compound & space group & functional & remark & result \\
\hline
calcium thiocyanate (Ca(SCN)₂) & Immm & r2SCAN+rVV10 & - & total magnetic moment 0.00 μB per formula unit \\
BOF & Pna21 & r2SCAN+D4 & - & net magnetic moment 0.00 μB per formula unit \\
CsAgFeCrV2O9 & P21/m & r2SCAN+U & the magnetic order is undecided & net moment 2.00 μB per formula unit \\
CsUTiTe₅ & Pmma & r2SCAN+rVV10 & the magnetic order is undecided & net magnetic moment 0.00 μB per formula unit \\
LuVGe & I4/mmm & DFT-PBEsol & the magnetic order is undecided & total magnetic moment 0.21 μB per formula unit \\
TiW₇ & P4/mmm & DFT-r2SCAN & - & net magnetic moment per formula unit 0.00 μB \\
Rb₃SiTe₄ & Cmcm & r2SCAN+rVV10 & - & net moment 1.00 μB per formula unit \\
Zn₂GeSiN₄ & I4̄ & DFT-r2SCAN & - & total spin moment 0.00 μB/formula unit \\